DFT results

When BaMg17Y (R3m) is calculated with r2SCAN, the density of states at the Fermi energy is 0.48 per eV per atom. We ran r2SCAN shifted to the HSE06 gap on FeKO8Pd3 (Cm) and found that its static refractive index n(0) is 2.85, its high-frequency dielectric constant ε∞ is 8.11, its refractive index at a wavelength of 589 nm is 3.46, its zero-frequency electronic birefringence Δn(0) is 0.193, its Δn at 589 nm is 0.401 and its photon energy at which the direct absorption coefficient reaches 1 μm⁻¹ is 2.01 eV. We ran SCAN on ZnMg3 (P-6m2) and found that its volume is 20.1 A^3/atom. When CuFe2Rh (P4/mmm) is calculated with r2SCAN, the main component Vzz of the EFG tensor at Fe is -3.58 ×10²¹ V/m², the asymmetry parameter of the electric field gradient at Fe is 0.37, the main component Vzz of the EFG tensor at Rh is -1.59 ×10²¹ V/m², the asymmetry parameter of the electric field gradient at Rh is 0.00, the main component Vzz of the EFG tensor at Cu is 1.73 ×10²¹ V/m² and the asymmetry parameter of the electric field gradient at Cu is 0.00.